Simulation summary

[Boltzmann equation in r2SCAN+U] MgCoCr4O8 (F-43m), temperature: 300: average phonon linewidth-to-frequency ratio at 300 K from the Boltzmann transport equation with r2SCAN+U = 0.40 %, wave-like tunneling fraction of the lattice thermal conductivity at 300 K from the Boltzmann transport equation with r2SCAN+U = 1.00 %
[Boltzmann equation in r2SCAN+U] cuprous chromite (CuCrO2) (R-3m), temperature: 300: average phonon linewidth-to-frequency ratio at 300 K from the Boltzmann transport equation with r2SCAN+U = 0.92 %, wave-like tunneling fraction of the lattice thermal conductivity at 300 K from the Boltzmann transport equation with r2SCAN+U = 0.22 %